Calculated properties

SrLaCuSi3 [Fmmm] by r²SCAN -> states at the Fermi level 0.44 per eV per atom
Rh5ZnGa6 [Immm] by r²SCAN -> states at the Fermi level 0.25 per eV per atom
PaRhIn₅ intermetallic [P4/mmm, no. 123] by r²SCAN -> states at the Fermi level 0.59 per eV per atom
Sr₄Ba₂As₃O₂ [I4/mmm, no. 139] by r2SCAN+rVV10 -> states at the Fermi level 0.48 per eV per atom
yttrium titanium germanide YTiGe₃ [P6₃/mmc, no. 194] by r²SCAN -> states at the Fermi level 0.24 per eV per atom
SmMn4Al8 [I4/mmm] by r²SCAN -> states at the Fermi level 0.31 per eV per atom
Hf₂Au₃ intermetallic [I4/mmm, no. 139] by r²SCAN -> states at the Fermi level 0.66 per eV per atom
Mg₂Pd₃Zn₆ intermetallic [P1̄, no. 2] by r²SCAN -> states at the Fermi level 0.23 per eV per atom
Ir2Zn3Ga [C2/c] by r²SCAN -> states at the Fermi level 0.37 per eV per atom
Ni2VTeSe2 [P21/m] by r2SCAN+rVV10 -> states at the Fermi level 0.44 per eV per atom
Ca₂Zn₇Al intermetallic [P4̄m2, no. 115] by r²SCAN -> states at the Fermi level 0.40 per eV per atom
UWB4 [Cmmm] by r²SCAN -> states at the Fermi level 0.38 per eV per atom
tantalum cobalt germanide Ta₆Co₁₆Ge₇ [Fm3̄m, no. 225] by r²SCAN -> states at the Fermi level 0.54 per eV per atom
SrZn2InAl [I4mm] by r²SCAN -> states at the Fermi level 0.35 per eV per atom
Sr₂Pt₄InAl₃ intermetallic [P4̄m2, no. 115] by r²SCAN -> states at the Fermi level 0.45 per eV per atom
YAuGa intermetallic [P6̄m2, no. 187] by r²SCAN -> states at the Fermi level 0.30 per eV per atom
BaAuBi₃ intermetallic [Pmn2₁, no. 31] by r2SCAN+rVV10 -> states at the Fermi level 0.41 per eV per atom
NiRh₂ intermetallic [Immm, no. 71] by r²SCAN -> states at the Fermi level 1.39 per eV per atom
Ti₃InGa₂ intermetallic [P4/mmm, no. 123] by r²SCAN -> states at the Fermi level 0.60 per eV per atom
Ca3Au9Si2 [Pnnm] by r²SCAN -> states at the Fermi level 0.33 per eV per atom
Pt2AgGa2 [P4/mbm] by r²SCAN -> states at the Fermi level 0.21 per eV per atom
Ni₈SiAs₂ [C2/m, no. 12] by r²SCAN -> states at the Fermi level 0.56 per eV per atom
Ta4Nb2Ga3C3 [C2/c] by r²SCAN -> states at the Fermi level 0.39 per eV per atom
SnY₆Se₃S₂ [C2/m, no. 12] by r²SCAN -> states at the Fermi level 0.33 per eV per atom